{"formula": "Ca3Mg11", "sg": "Immm", "xc": "r2SCAN", "energy above the convex hull [meV per atom]": 81, "atomisation energy per atom [eV per atom]": 1.79, "electronic density of states at the Fermi level N(EF) [per eV per atom]": 0.57, "unenhanced Sommerfeld coefficient γ [mJ/(mol K²)]": 18.8, "volumetric mass density [g/cm^3]": 1.68}
{"formula": "FeRh4PdGa2", "sg": "P4/mmm", "xc": "r2SCAN", "energy above the convex hull [meV per atom]": 53, "atomisation energy per atom [eV per atom]": 4.96, "electronic density of states at the Fermi level N(EF) [per eV per atom]": 0.40, "unenhanced Sommerfeld coefficient γ [mJ/(mol K²)]": 7.52, "volumetric mass density [g/cm^3]": 10.74}
{"formula": "Ag12GaAl3", "sg": "P4/mmm", "xc": "r2SCAN", "energy above the convex hull [meV per atom]": 49, "atomisation energy per atom [eV per atom]": 3.01, "electronic density of states at the Fermi level N(EF) [per eV per atom]": 0.28, "unenhanced Sommerfeld coefficient γ [mJ/(mol K²)]": 10.7, "volumetric mass density [g/cm^3]": 8.97}
{"formula": "PHSeS", "sg": "P1", "xc": "r2SCAN+rVV10", "energy above the convex hull [meV per atom]": 52, "atomisation energy per atom [eV per atom]": 3.00, "electronic density of states at the Fermi level N(EF) [per eV per atom]": 0.01, "unenhanced Sommerfeld coefficient γ [mJ/(mol K²)]": 0.08, "volumetric mass density [g/cm^3]": 3.04}
{"formula": "ZrNiSb", "sg": "P-6m2", "xc": "r2SCAN", "energy above the convex hull [meV per atom]": 138, "atomisation energy per atom [eV per atom]": 4.88, "electronic density of states at the Fermi level N(EF) [per eV per atom]": 0.75, "unenhanced Sommerfeld coefficient γ [mJ/(mol K²)]": 5.28, "volumetric mass density [g/cm^3]": 8.08, "ΔEf with SOC [eV per atom]": -0.587}
{"formula": "FePd12Sn3", "sg": "P4/mmm", "xc": "r2SCAN", "energy above the convex hull [meV per atom]": 14, "atomisation energy per atom [eV per atom]": 4.38, "electronic density of states at the Fermi level N(EF) [per eV per atom]": 0.42, "unenhanced Sommerfeld coefficient γ [mJ/(mol K²)]": 16.0, "volumetric mass density [g/cm^3]": 11.22, "ΔEf with SOC [eV per atom]": -0.396}
{"formula": "Hf2FeCo6", "sg": "C2/m", "xc": "PBEsol+DMFT", "γel [mJ/(mol K²)]": 97.92}
{"formula": "ScAl3Ir4", "sg": "Im-3m", "xc": "PBEsol", "average linear CTE at 300 K [×10⁻⁶ K⁻¹]": 7.828, "Grüneisen parameter at 300 K": 2.022, "molar heat capacity at constant pressure and 300 K [J/(mol K)]": 182.88, "entropy S at T = 298.15 K [J/(mol K)]": 221.68}